Computed values

HSE06 run on B0.022In0.978As in F-43m, random substitutional alloy finished: calculated band gap with SOC = 0.35 eV
r2SCAN run on AlB5P5As in Pm finished: min. optical phonon freq. at Γ (imag. as negative) = 68.93 cm⁻¹
r2SCAN run on In2Na2SiS6 in Cc finished: 44 component of the elastic stiffness tensor in Voigt notation = 9.4 GPa, 55 component of the elastic stiffness tensor in Voigt notation = 14.4 GPa, 66 component of the elastic stiffness tensor in Voigt notation = 14.8 GPa, 15 component of the elastic stiffness tensor in Voigt notation = -1.7 GPa, 25 component of the elastic stiffness tensor in Voigt notation = -0.3 GPa, 35 component of the elastic stiffness tensor in Voigt notation = -4.3 GPa
the Bethe-Salpeter equation for an X-ray absorption spectrum (on r2SCAN's bands) run on Li5BiS4 in Immm (remark: at one of S's 2 sites) finished: BSE absorption cross-section at the first S K-edge peak = 0.24 Mb
r2SCAN0 run on NiLuSi3 in Cmmm finished: θ_Debye = 513 K
r2SCAN run on Ti2V2C3 in C2/m, anion: C finished: ΔE_rxn for hydrolytic decomposition yielding CH4 = -2.46 eV per H₂O
r2SCAN run on TaHf3Sc4N8 in R-3m finished: 11 component of the elastic stiffness tensor in Voigt notation = 498 GPa, 12 component of the elastic stiffness tensor in Voigt notation = 122 GPa, 13 component of the elastic stiffness tensor in Voigt notation = 137 GPa, 33 component of the elastic stiffness tensor in Voigt notation = 480 GPa, 44 component of the elastic stiffness tensor in Voigt notation = 193 GPa, 14 component of the elastic stiffness tensor in Voigt notation = -16.9 GPa
r2SCAN with HSE06 band edges run on NbAlSr4O8 in P21/c, O vacancy defect (VO), site 4e at 0.05 0.71 0.87 (remark: further charges may be stable) finished: (2+/1+) double donor level below the conduction band = 1.36 eV
r2SCAN+rVV10 run on amorphous Zn31Mg30In29Ga10 oxide (remark: a learned potential made the glass; this method failed its lab check; its conductivities tend to be low) finished: k_AF (T = 300 K) = 0.838 W/m-K, thermal diffusivity α at 300 K = 0.317 mm²/s
r2SCAN+rVV10 run on amorphous silicon potassium oxide (K/(Si+K) = 0.29) (remark: a learned potential made the glass; this method failed its lab check; its conductivities tend to be low) finished: k_AF (T = 300 K) = 0.638 W/m-K, thermal diffusivity α at 300 K = 0.389 mm²/s
r2SCAN+U+rVV10 run on Mn2TlRb3Br9 in P-3m1 finished: calculated bandgap energy = 0.00 eV
PBEsol+SOC run on CdNiC2O6 in R-3 finished: net spin moment = 0.20 μ_B/atom
B3LYP run on ZrCuLiTe3 in C2/m finished: calculated smallest valence-to-conduction band separation at the same k-point = 1.43 eV, calculated band gap with SOC = 1.20 eV, volumetric mass density = 5.27 g cm⁻³
r2SCAN+rVV10 run on δ-NbN(100)/ScAl3(100) interface finished: work of separation (WoS) = 1.77 J/m2, shortest interatomic distance across the interface = 2.21 angstrom, Φ(film) − Φ(substrate) = -0.554 eV
r2SCAN+U run on PdCoRb2Cl6 in R-3m finished: net spin moment = 0.10 μ_B/atom
HSE06 run on cadmium telluride (CdTe), diffusion of interstitial C, neutral, unpaired electrons: 2 (remark: If the spin changes on the way, to 0 unpaired electrons, the barrier in r2SCAN could be as low as 0.78 eV; If the spin changes on the way, to 0 unpaired electrons, the barrier in HSE06 could be as low as 0.80 eV; In earlier runs, with structures that HSE06 relaxed itself, its barrier was 1.00 eV, so r2SCAN's may not suit this or the later methods; this method missed its lab check) finished: migration barrier in all three dimensions = 1.12 eV